r2SCAN + spin-orbit coupling predicts that ordered Ba0.5Ca0.5MoO4 (space group I-4m2, tetragonal) has a VB spin splitting of 0.00 meV and a SOC-induced conduction-band spin splitting of 0.00 meV.

r²SCAN predicts that Zr2Ga (space group I4/mcm, tetragonal) has a Tc using a Morel–Anderson pseudopotential μ* of 0.10 of 2.7 K and a Tc using a Morel–Anderson pseudopotential μ* of 0.16 of 0.93 K.

PET-OMat-S (machine-learned potential) gives Y4AgAl3 (space group I4/mmm, tetragonal) a B0 of 63 GPa.

r²SCAN predicts that Th(TeO3)2 (space group P2_1/c, monoclinic) (remark: without LO-TO splitting) has a highest-frequency Γ mode without LO–TO splitting of 795 cm-1.

HSE06 gives C30H28Cu2N6O12 (space group P-1, triclinic) a theoretical bandgap of 3.39 eV.

r2SCAN+U+rVV10 predicts that the MnSb2F12 (001) surface (space group P-1, triclinic) (outermost layer F, subsurface F, F and Sb, from the bulk band edges) has a surface electron affinity (EA) of 5.78 eV.

WC gives FeCoB (space group Ima2, orthorhombic) a theoretical bandgap of 0.00 eV.

r2SCAN+SOC predicts that the PtSnTe (100) surface (space group Pca2_1, orthorhombic) (6.5 Å thick film) (remark: doubtful: it includes the strain energy of another functional's geometry) has a surface formation energy of 0.74 J/m².

r2SCAN+U predicts that VO2 (space group P-1, triclinic) (at 600 kelvin) has a lattice thermal conductivity (κl) along [100] of 2.2 W/m·K, a κph ∥ b of 3.0 W/m·K and a κL along c of 2.7 W/m·K.

r²SCAN predicts that LaCoAg (space group C2/m) has a mean atoms-in-molecules (AIM) basin volume for La of 23.6 Å^3, a mean atoms-in-molecules (AIM) basin volume for Co of 17.0 Å^3 and a mean atoms-in-molecules (AIM) basin volume for Ag of 24.6 Å^3.

r²SCAN gives Mg3Au (space group P-3c1, trigonal) an elastic constant C11 of 111 GPa, an elastic constant C12 of 50.4 GPa, an elastic constant C13 of 33.2 GPa, an elastic constant C33 of 122 GPa, an elastic constant C44 of 33.0 GPa and an elastic constant C14 of -0.5 GPa.

r²SCAN gives LaYNi2Si2 (space group P-3m1, trigonal) a lanthanum 5d density of states at the Fermi energy per eV per lanthanum atom of 0.80, a lanthanum 4f density of states at the Fermi energy per eV per lanthanum atom of 0.082, an yttrium 4d density of states at the Fermi energy per eV per yttrium atom of 0.55, a nickel 3d density of states at the Fermi energy per eV per nickel atom of 0.78 and a silicon 3p density of states at the Fermi energy per eV per silicon atom of 0.75.